DFT results

## GaRuCl5 (space group C2/c, #15)
r2SCAN results
volume of the conventional unit cell: 651.3 Å³
number of formula units Z: 4

## tetragonal hafnia
PET-OMat-S (machine-learned potential) results
cell volume (Z = 2): 67.50 Å³

## Na2K2HCl3 (space group I4/mmm, #139)
MACE-MPA-0 (machine-learned potential) results
unit cell volume (16 atoms): 420.7 Å³

## ZrPd3Ge4 (space group Pm, #6)
r2SCAN results
volume of the unit cell (8 atoms): 140.1 Å³

## SrCaC2O6 (space group R-3)
SCAN+rVV10 results
unit cell volume (hexagonal axes): 393.3 Å³
number of formula units Z: 3

## CsMgBr3 (cesium magnesium tribromide) (space group P63/mmc, #194)
PBE results
unit-cell volume: 357.8 Å³
number of formula units Z: 2
volume per atom: 35.78 Å³

## Cd2HgZn3S6 (space group P3m1, #156)
MACE-MPA-0+D3(BJ) (machine-learned potential) results
unit cell volume: 268.8 Å³
number of atoms in the cell: 12

## NaCuFeO2 (space group Pnma, #62)
PBE+U results
unit cell volume: 251.2 Å³
number of formula units Z: 4

## MgSc2HfO6 (space group R-3, #148)
PBEsol results
unit cell volume (hexagonal axes, 30 atoms): 359.1 Å³

## wurtzite indium(III) nitride
PW91 results
unit cell volume (Z = 2): 63.70 Å³
volume per atom: 15.92 Å³

## LiZn7V7O24(SO4) (space group P1, #1)
r²SCANh results
cell volume (Z = 1): 553.1 Å³

## TiCu2Sn (space group P4/mmm, #123)
rev-vdW-DF2 results
cell volume V: 63.43 Å³
number of atoms in the cell: 4

## CuAg8 (space group I4/mmm, #139)
r2SCAN results
unit cell volume (Z = 2): 300.1 Å³

## FePt4Co3 (space group P-4m2, #115)
EAM (force field) results
conventional cell volume (Z = 1): 102.9 Å³
volume per atom: 12.87 Å³

## Sb3Se2 (space group R-3m)
BEEF-vdW results
unit cell volume (hexagonal axes): 443.8 Å³
number of atoms in the cell: 15

## Cd2Zn3S3Se2 (space group R3m)
LDA results
unit cell volume (hexagonal axes, 30 atoms): 661.5 Å³

## CaTa3ON5 (space group Cmcm)
r2SCAN results
unit cell volume: 981.6 Å³
number of atoms in the cell: 80

## LaTi2Co2 (space group Fmmm, #69)
PET-OMat-S (machine-learned potential) results
unit cell volume (Z = 4): 357.5 Å³

## AlGaAs2 (space group P4/mmm)
SCAN results
unit-cell volume (4 atoms): 73.93 Å³
volume per atom: 18.48 Å³

## Cs4MnAs2Cl12 (space group R-3m, #166)
PET-OMat-S+D3(BJ) (machine-learned potential) results
unit-cell volume (hexagonal axes, Z = 3): 1674 Å³

## face-centered cubic platinum
PBE results
cell volume: 62.34 Å³
number of atoms in the cell: 4
volume per atom: 15.58 Å³

## PrPtSn (space group P-62m, #189)
PET-OMat-S (machine-learned potential) results
volume of the unit cell: 212.9 Å³
number of formula units Z: 3
volume per atom: 23.66 Å³

## Na2CePaS4 (space group P2/m, #10)
r2SCAN results
unit-cell volume (Z = 1): 193.0 Å³

## Zr2FeIr (space group P4/mmm, #123)
PBEsol results
remark: doubtful
conventional cell volume: 66.43 Å³
number of formula units Z: 1